{"compound": "Ba3IrO6", "space_group": "#128", "method": "r2SCAN", "volume of the conventional unit cell (20 atoms) [Å³]": 336.0}
{"compound": "Nb2WMoO8", "space_group": "C2/m", "method": "PET-OMat-S (machine-learned potential)", "remark": "doubtful: it relaxed to a cell whose proportions differ from the given one's by over 8%", "unit cell volume [Å³]": 298.5, "number of formula units Z": 2}